First-principles data

r2SCAN run on cubic Zr-Rh-Zn-Al compound ZrRhZnAl [No. 216] finished: density of states at the Fermi level = 0.27 per eV per atom
r2SCAN run on berndtite (SnS2) [No. 164] (remark: doubtful: it includes the strain energy of another functional's geometry) finished: E_f = -0.50 eV atom⁻¹; vs measured: formation enthalpy = -0.5307 eV/atom (298 K)
vdW-DF2 run on cubic barium strontium germanide (BaSrGe) [No. 216] finished: B_0 = 22 GPa
r2SCAN run on monoclinic Ge2SiAs2 [No. 12], (201) facet finished: surface formation energy = 0.26 J m-2
r2SCAN run on monoclinic MnCuTlTeSe2 [No. 11] finished: thallium 6s occupation number per atom = 1.9, occupied Tl 6s band centre relative to E_F = -5.11 eV, thallium 6p occupation number per atom = 1.0, copper 3d occupation number per atom = 9.7, occupied Cu 3d band centre relative to E_F = -2.50 eV, manganese 3d occupation number per atom = 5.4
r2SCAN+rVV10 shifted to the HSE06 gap run on triclinic niobium fluoride (Nb2F13) [No. 2] finished: direct absorption onset at α = 1 μm⁻¹ = 3.06 eV, theoretical absorption onset relative to the band gap = 0.02 eV, direct absorption onset at α = 10 μm⁻¹ = 3.79 eV, direct contribution to the absorption coefficient at 589 nm = 0.00 per μm, theoretical maximum power conversion efficiency of a 0.5 μm thick solar cell from direct absorption = 1.0 %
r2SCAN+rVV10 run on trigonal SnCs2O12H6 [No. 147] finished: m*_h,∥c = 2.9 m₀
r2SCAN run on tetragonal CuBaPSe4 [No. 82] finished: electron band mass = 1.49 m₀
r2SCAN run on Mg3TiO5 [P3] finished: mass per unit volume = 3.74 g/cm^3, ΔE vs. competing phases = 58 meV per atom, cohesive energy E_c = 5.73 eV atom⁻¹
the study of a defect (r2SCAN+rVV10, against HSE06's band edges, with one trapped carrier's self-interaction removed) run on tetragonal In2Ba4Te2Se5 [No. 127], Na_In defect finished: defect formation energy at mid-gap under the most favorable growth conditions = 0.43 eV
r2SCAN+rVV10 run on Ag2InSe2S [Cc] finished: Ag 4d PDOS at E_F (states/eV/Ag atom) = 0.41, In 5s PDOS at E_F (states/eV/In atom) = 0.009, In 5p PDOS at E_F (states/eV/In atom) = 0.040, Se 4p PDOS at E_F (states/eV/Se atom) = 0.72, S 3p PDOS at E_F (states/eV/S atom) = 0.78
r2SCAN+rVV10 run on rhombohedral potassium protactinium plutonium telluride (K4Pa3PuTe8) [No. 166] finished: μ_0M_s = 0.22 T, spin polarisation at the Fermi level = 100 %
r2SCAN run on monoclinic La-Cu-Al compound La2Cu2Al [No. 15], (110) facet finished: surface formation energy = 0.98 J m-2
HSE06 run on tetragonal ordered BeS0.5Se0.5 [No. 115] finished: theoretical electronic band gap = 3.40 eV
r2SCAN run on cubic copper zinc selenide (CuZn3Se4) [No. 215] finished: B_0 = 66 GPa
r2SCAN run on tetragonal Cr-Pd-Cu compound CrPd2Cu [No. 123] finished: shear modulus = 59.1 GPa, elastic modulus (E) = 158 GPa, Poisson's coefficient ν = 0.33, mass per unit volume = 9.74 g/cm^3, bulk modulus under hydrostatic loading = 159 GPa, elastic anisotropy (universal index) = 1.4
r2SCAN run on orthorhombic BeHF [No. 24] finished: theoretical electronic band gap = 6.95 eV
r2SCAN run on tetragonal NiCaAsN [No. 129] finished: C11 = 174 GPa, C12 = 68.8 GPa, C13 = 78.0 GPa, C33 = 230 GPa, C44 = 70.2 GPa
rev-vdW-DF2 run on monoclinic tin selenide (SnSe3) [No. 11], (100) facet, 11.2 Å thick film (remark: doubtful: it includes the strain energy of another functional's geometry) finished: surface formation energy = 0.30 J m-2
r2SCAN, with independent particles run on orthorhombic Sc-Zn-Al compound Sc3Zn2Al [No. 65] finished: extinction coefficient k of the film at 193 nm = 2.78, Re(ñ) of the film at 193 nm = 1.48
r2SCAN run on hexagonal calcium copper antimonide (CaCuSb) [No. 194], (10-12) facet, outermost layer CuSb, subsurface 2 Ca finished: azimuthally averaged tensile surface stress = 0.9 N/m
r2SCAN run on orthorhombic La-Ag-Zn compound LaAgZn2 [No. 63] finished: unscreened intraband plasma energy = 3.82 eV, minimum unscreened ħω_p over polarizations = 3.42 eV, lowest plasmon energy = 11.79 eV, −Re(ε)/Im(ε) at a wavelength of 633 nm = 0.43, total solar absorptance of an opaque surface = 36 %, daylight transmission at 10 nm thickness = 26 %
r2SCAN+rVV10 run on trigonal calcium indium plutonium bromide (CaInPuBr6) [No. 163] finished: minimum calcium–bromine bond distance d_min = 2.88 Å, minimum plutonium–bromine bond distance d_min = 2.88 Å, minimum indium–bromine bond distance d_min = 3.24 Å
r2SCAN run on monoclinic Ce2SbS5Br [No. 14] finished: conduction-band density-of-states effective mass = 16 m₀, N_c at 300 K = 1.6e+21 cm⁻³, energy difference from the first conduction band to the next with the same spin = 0.00 eV, E_CBM(opposite spin) − E_CBM = 0.26 eV, hole density-of-states effective mass = 20 m₀, effective DOS N_v (T = 300 K) = 2.2e+21 cm⁻³